Simulation summary

HgMg3S3Te (space group Cm, No. 8) by SevenNet-l3i5 (machine-learned potential) -> conventional cell volume (16 atoms) 423.7 Å³, volume per atom 26.48 Å³
Al3GaGe2O10 (space group Cm, No. 8) by DFT (r2SCAN) -> conventional cell volume (32 atoms) 322.9 Å³, volume per atom 10.09 Å³
Zr4PdAg (space group Cmmm) by hybrid DFT (HSE06) -> conventional cell volume (12 atoms) 248.1 Å³
YAg2GaS4 (space group I-4) by DFT (r2SCAN) -> conventional cell volume (16 atoms) 385.4 Å³
Sr3FeSn2O9 (space group P-3m1) by HISS -> conventional cell volume (Z = 1) 187.5 Å³
CaCd2Sb2 (space group P-3m1, No. 164) by DFT (PBEsol) -> conventional cell volume 139.9 Å³, number of atoms in the cell 5, volume per atom 27.98 Å³
LiBr (space group I4/mmm) by r²SCAN+rVV10 -> conventional cell volume 191.4 Å³, number of formula units Z 4
CdP4 (space group P21/c) by DFT (LDA) -> conventional cell volume (Z = 2) 197.4 Å³, volume per atom 19.74 Å³
LiYTe2 (space group Fd-3m, No. 227) by DFT (r2SCAN) -> conventional cell volume 1857 Å³, number of formula units Z 16
Ba2Ni3O5 (space group Cmmm, No. 65) by DFT (PBEsol) -> conventional cell volume (Z = 2) 282.6 Å³, volume per atom 14.13 Å³
SrTa7O9 (space group P4/mmm, No. 123) by MACE-MPA-0 (machine-learned potential) -> conventional cell volume (17 atoms) 221.3 Å³, volume per atom 13.02 Å³
Ta2W3Nb2 (space group R-3m, No. 166) by DFT (LDA) -> conventional cell volume (hexagonal axes) 343.3 Å³, number of formula units Z 3, volume per atom 16.35 Å³
Sc4Pt2In (space group P63/mmc, No. 194) by DFT (r2SCAN) -> conventional cell volume (14 atoms) 282.8 Å³, volume per atom 20.20 Å³
LuMnAsSe (space group Pmmn, No. 59) by DFT (r2SCAN) -> conventional cell volume (8 atoms) 175.0 Å³
perovskite KUO3 by DFT (PBEsol) -> conventional cell volume (5 atoms) 78.67 Å³, volume per atom 15.73 Å³
ScPtO4 (space group P-1, No. 2) by SevenNet-l3i5 (machine-learned potential) -> conventional cell volume 77.83 Å³, number of formula units Z 1
Y2Pd4ZnSi3 (space group P-4m2, No. 115) by DFT (r2SCAN) -> conventional cell volume (Z = 1) 173.0 Å³
K3YI6 (space group R-3, No. 148) by PET-OMat-S (machine-learned potential) -> conventional cell volume (hexagonal axes) 1490 Å³, number of formula units Z 3
PtCuAl2 (space group P4/mmm) by DFT (PBEsol) -> conventional cell volume (Z = 1) 54.48 Å³
HfGe2SiO8 (space group P3, No. 143) by CHGNet 0.3.0 (machine-learned potential) -> conventional cell volume 232.3 Å³, number of atoms in the cell 12
Li3Yb3BiSb2 (space group P-62m, No. 189) by DFT (r2SCAN) -> conventional cell volume 221.1 Å³, number of formula units Z 1
CdSnZn2Te4 (space group C2/m, No. 12) by DFT (r2SCAN) -> conventional cell volume (Z = 2) 424.4 Å³
YZrAl4 (space group F-43m, No. 216) by PET-MAD-S 1.6 (machine-learned potential) -> conventional cell volume (24 atoms) 447.2 Å³
Si2TeS3 (space group C2) by DFT (r2SCAN) -> conventional cell volume 309.1 Å³, number of formula units Z 2, volume per atom 25.76 Å³